Crystal  Space group  System  Functional  Remark  Result
triclinic Cu$_2$CaNa$_2$GeSiSe$_6$  #1  -  r²SCAN+rVV10  -  volume 23.7 Å³/atom
rhombohedral Lu$_4$Ba$_3$O$_9$  #155  hole transport  r²SCAN + SOC  The holes are so heavy that they may hop rather than move in bands, which the calculation assumes  S (300 K, doping 1e+18 cm⁻³) 727 μV K⁻¹; S (300 K, doping 1e+19 cm⁻³) 529 μV K⁻¹; S (300 K, doping 1e+20 cm⁻³) 334 μV K⁻¹; S (300 K, doping 1e+21 cm⁻³) 154 μV K⁻¹
monoclinic CdI$_3$  #5  (100) in-plane biaxial strain of +0.8%  mBEEF  -  calculated direct band gap 2.429 eV
IrCo7  Fm-3m  -  RPA@PBEsol  doubtful: it includes the strain energy of another functional's geometry  ΔH$_f$ -0.01 eV per atom
amorphous Al$_2$O$_3$-La$_2$O$_3$-MgO (31.5 mol% Al$_2$O$_3$ and 29.8 mol% La$_2$O$_3$, balance MgO)  -  -  r²SCAN+rVV10  a learned potential made the glass  density d 4.58 g/cm³
triclinic WZn$_2$AgO$_6$  #1  -  r2SCAN meta-GGA  -  splitting between the top valence band and the next same-spin band 0.66 eV
monoclinic Mo$_2$FeKO$_8$  #15  -  r²SCAN+U  -  calculated band gap 2.92 eV
monoclinic SnBaSb$_2$S$_6$  #15  -  r2SCAN meta-GGA  -  ρ$_{calc}$ 4.11 g/cm³; decomposition energy (negative if stable) 35 meV/atom; cohesion energy 3.62 eV per atom
tetragonal RuCo$_2$Zr$_3$  #123  -  r2SCAN meta-GGA  -  principal EFG component V$_{zz}$ at the Co site 0.00 ×10²¹ V/m²; principal EFG component V$_{zz}$ at the Ru site -0.21 ×10²¹ V/m²; asymmetry parameter of the electric field gradient at Ru 0.00; unsigned quadrupole coupling constant (QCC) of Ru 2.37 MHz; highest pure quadrupole resonance frequency of ruthenium 0.710 MHz
TiSi/ZnS(110) interface  -  -  r²SCAN with HSE06 band edges  this method failed a lab check: a barrier's change between two contacts on one III–V crystal; this method failed a lab check: a barrier's change between two nitrides or other such compounds on Si or Ge  Schottky barrier height for electrons 1.36 eV; Schottky barrier height for holes 2.00 eV
monoclinic Ir$_3$Co$_2$V$_4$  #12  -  r2SCAN meta-GGA  -  average V Bader charge 1.10 e; average Co Bader charge -0.22 e; average Ir Bader charge -1.32 e
orthorhombic NiMoB$_2$  #62  (113)-oriented surface, ISPIN = 1  r2SCAN meta-GGA  -  work function Φ 4.73 eV
rhombohedral Dy$_3$CeK$_3$Se$_8$  #166  -  r²SCAN+rVV10 shifted to the HSE06 gap  -  static index of refraction (electronic only) 2.30; high-frequency relative permittivity 5.28; refractive index at a wavelength of 589 nm 2.54; Δn (long-wavelength limit) 0.216; double refraction for 589 nm light 0.386; photon energy hν at the 1 per micron onset of direct absorption 2.39 eV
tetragonal YbCa$_2$SbBr$_3$  #123  -  r²SCAN+rVV10 shifted to the HSE06 gap  -  calculated optical absorption onset relative to E$_g$ 0.00 eV; photon energy hν at the 10 per micron onset of direct absorption 1.91 eV; absorption coefficient at 589 nm from direct transitions 16 per μm; maximum theoretical PV efficiency for a 0.5-micrometer-thick absorber (direct absorption only) 26.1 %
tetragonal Sc$_2$BaSb$_2$O  #123  -  PBEsol + SOC  -  resistivity ρ at 300 K 51.0 μΩ·cm
rhombohedral NdCsS$_2$  #166  -  r²SCAN+rVV10  -  highest phonon frequency ω$_{max}$ 282 cm^-1; highest zone-centre LO frequency 282 cm^-1; average phonon frequency 146 cm^-1; T$_D$ derived from the average phonon frequency 280 K; widest gap in the phonon density of states 21 cm^-1; energy of zero-point lattice vibrations 27.2 meV/atom